DFT results

Crystal, Symmetry, Case, Functional, Root-mean-square displacement of Cu along one axis at 298 K by r2SCAN [Å]
ThCuAsSe, P21/c, element: Cu, "r2SCAN, harmonic", 0.106